{"compound": "Fe7Co3Pd3Ni", "space_group": "P4mm", "method": "MACE-MPA-0 (machine-learned potential)", "unit cell volume [Å³]": 178.0, "number of atoms in the cell": 14, "volume per atom [Å³]": 12.72}
{"compound": "NaNCO", "space_group": "R3m", "method": "MACE-MPA-0 (machine-learned potential)", "unit cell volume (hexagonal axes, 12 atoms) [Å³]": 180.6}
{"compound": "Sc2Mn3Si", "space_group": "C2", "method": "r2SCAN", "unit cell volume [Å³]": 197.3, "number of formula units Z": 2}
{"compound": "beta-sodium tetrahydridoborate", "space_group": "P4_2/nmc", "method": "RPBE", "unit cell volume (12 atoms) [Å³]": 122.5}
{"compound": "MoCo9", "space_group": "P-6m2", "method": "PET-OMat-S (machine-learned potential)", "unit cell volume [Å³]": 113.8, "number of formula units Z": 1}
{"compound": "Fe5Sn7", "space_group": "I4mm", "method": "r2SCAN", "unit cell volume (Z = 2) [Å³]": 468.0}
{"compound": "Co6Al2BC", "space_group": "R-3m", "method": "r2SCAN", "unit cell volume (hexagonal axes, 60 atoms) [Å³]": 626.0, "volume per atom [Å³]": 10.43}
{"compound": "tetragonal β-bismuth sesquioxide", "method": "r2SCAN", "unit cell volume (Z = 4) [Å³]": 347.4}
{"compound": "V8Ga4B3C", "space_group": "R3m", "method": "SevenNet-l3i5 (machine-learned potential)", "unit cell volume (hexagonal axes, Z = 3) [Å³]": 591.4, "volume per atom [Å³]": 12.32}
{"compound": "ordered GeSe0.5Te0.5", "space_group": "Pmn2_1", "method": "r2SCAN+rVV10", "unit cell volume [Å³]": 209.3, "number of atoms in the cell": 8}
{"compound": "C18H4Cl4As4S4", "space_group": "P-1", "method": "LDA", "unit cell volume (Z = 1) [Å³]": 495.6}
{"compound": "antiperovskite Sr3PbO", "method": "CHGNet 0.3.0 (machine-learned potential)", "unit cell volume (5 atoms) [Å³]": 142.1}
{"compound": "KBOS", "space_group": "P-6", "method": "LDA", "unit cell volume (Z = 3) [Å³]": 259.4}
{"compound": "Ti5Ni4Pt", "space_group": "P4/mmm", "method": "PET-OMat-S (machine-learned potential)", "unit cell volume [Å³]": 139.6, "number of atoms in the cell": 10}
{"compound": "NaVSi2O6", "space_group": "C2/c", "method": "r2SCAN", "unit cell volume (Z = 4) [Å³]": 426.0}
{"compound": "Hf3SnSe8", "space_group": "P-3m1", "method": "r2SCAN+rVV10", "unit cell volume (12 atoms) [Å³]": 308.0}
{"compound": "ZrTiFe2Ir2Ga2", "space_group": "P-4m2", "method": "PBEsol", "unit cell volume [Å³]": 110.7, "number of atoms in the cell": 8}
{"compound": "Ca2CuZn3", "space_group": "R-3m", "method": "vdW-DF-C09", "unit cell volume (hexagonal axes, Z = 3) [Å³]": 333.8}
{"compound": "Nb2MnFe2Al", "space_group": "Cmcm", "method": "PET-OMat-S (machine-learned potential)", "unit cell volume [Å³]": 332.0, "number of formula units Z": 4, "volume per atom [Å³]": 13.83}
{"compound": "La2CoNi3", "space_group": "R-3m", "method": "r2SCAN", "unit cell volume (hexagonal axes, Z = 3) [Å³]": 293.6}
{"compound": "Au3AlGa2S3Se3", "space_group": "Cm", "method": "r2SCAN+D3(BJ)", "unit cell volume (Z = 2) [Å³]": 534.0, "volume per atom [Å³]": 22.25}
{"compound": "Hg7Se6Te", "space_group": "R3m", "method": "Stillinger-Weber (force field)", "unit cell volume (hexagonal axes) [Å³]": 1213, "number of formula units Z": 3, "volume per atom [Å³]": 28.89}
{"compound": "SrPdCu4", "space_group": "F-43m", "method": "WC", "unit cell volume [Å³]": 356.4, "number of atoms in the cell": 24, "volume per atom [Å³]": 14.85}
{"compound": "Ru2Al3", "space_group": "I4/mmm", "method": "BLYP", "unit cell volume (10 atoms) [Å³]": 145.3, "volume per atom [Å³]": 14.53}